Simulation summary

Sc7P3 [P6_3mc, No. 186]; DFT (r2SCAN); elastic tensor component C11: 164 GPa; elastic tensor component C12: 61.0 GPa; elastic tensor component C13: 55.9 GPa; elastic tensor component C33: 110 GPa; elastic tensor component C44: 53.5 GPa
Pd7Se2 [P21/c]; DFT (r2SCAN); elastic tensor component C46: -0.4 GPa
TiAl2 [I4_1/amd, No. 141]; DFT (r2SCAN); elastic tensor component C11: 216 GPa; elastic tensor component C12: 73.0 GPa; elastic tensor component C13: 63.6 GPa; elastic tensor component C33: 228 GPa; elastic tensor component C44: 97.1 GPa; elastic tensor component C66: 108 GPa
Sc2Ti4O9 [Cc, No. 9]; r2SCAN+U and HSE06; elastic tensor component C11: 313 GPa; elastic tensor component C12: 155 GPa; elastic tensor component C13: 143 GPa; elastic tensor component C22: 315 GPa; elastic tensor component C23: 137 GPa; elastic tensor component C33: 253 GPa
K3Nd(PO4)2 [P21/m]; DFT (r2SCAN); elastic tensor component C44: 11.8 GPa; elastic tensor component C55: 31.5 GPa; elastic tensor component C66: 24.2 GPa; elastic tensor component C15: 2.8 GPa; elastic tensor component C25: 4.4 GPa; elastic tensor component C35: 2.6 GPa
Mg5AgIn6 [Immm]; DFT (r2SCAN); elastic tensor component C44: 10.2 GPa; elastic tensor component C55: 20.8 GPa; elastic tensor component C66: 8.5 GPa
Ag6Zn3F14 [P3, No. 143]; DFT (r2SCAN); elastic tensor component C11: 87.2 GPa; elastic tensor component C12: 54.4 GPa; elastic tensor component C13: 55.4 GPa; elastic tensor component C33: 72.2 GPa; elastic tensor component C44: 15.7 GPa; elastic tensor component C14: 1.4 GPa
Sr3LaBi4Cu2O12 [P1, No. 1]; r2SCAN+rVV10; elastic tensor component C44: 17.4 GPa; elastic tensor component C55: 28.5 GPa; elastic tensor component C66: 51.4 GPa; elastic tensor component C14: -1.4 GPa; elastic tensor component C15: 1.0 GPa; elastic tensor component C16: 2.9 GPa
Ta4NbIn [C2/m, No. 12]; DFT (r2SCAN); elastic tensor component C11: 238 GPa; elastic tensor component C12: 144 GPa; elastic tensor component C13: 146 GPa; elastic tensor component C22: 240 GPa; elastic tensor component C23: 144 GPa; elastic tensor component C33: 265 GPa
C6H6OS4 [Cc]; r2SCAN+rVV10; elastic tensor component C46: 2.2 GPa
La4InGe2 [I-42d, No. 122]; DFT (r2SCAN); elastic tensor component C11: 80.6 GPa; elastic tensor component C12: 28.0 GPa; elastic tensor component C13: 28.3 GPa; elastic tensor component C33: 97.5 GPa; elastic tensor component C44: 19.8 GPa; elastic tensor component C66: 4.9 GPa
Ti2V2O7 [P1, No. 1]; r2SCAN+U; elastic tensor component C11: 207 GPa; elastic tensor component C12: 88.1 GPa; elastic tensor component C13: 94.7 GPa; elastic tensor component C22: 189 GPa; elastic tensor component C23: 77.6 GPa; elastic tensor component C33: 265 GPa
(NH3OH)2TiF6·2H2O [P21/c]; r2SCAN+U+rVV10; elastic tensor component C46: 2.7 GPa
LiZnBO3 [P-1, No. 2]; DFT (r2SCAN); elastic tensor component C24: 34.4 GPa; elastic tensor component C25: -2.9 GPa; elastic tensor component C26: -6.5 GPa; elastic tensor component C34: 51.4 GPa; elastic tensor component C35: 4.8 GPa; elastic tensor component C36: -7.1 GPa
SrN2 [C2/c]; DFT (r2SCAN); elastic tensor component C11: 113 GPa; elastic tensor component C12: 40.8 GPa; elastic tensor component C13: 42.7 GPa; elastic tensor component C22: 116 GPa; elastic tensor component C23: 51.1 GPa; elastic tensor component C33: 106 GPa
HfZr2C3 [P-3m1]; DFT (r2SCAN); elastic tensor component C11: 471 GPa; elastic tensor component C12: 114 GPa; elastic tensor component C13: 120 GPa; elastic tensor component C33: 466 GPa; elastic tensor component C44: 183 GPa; elastic tensor component C14: 8.1 GPa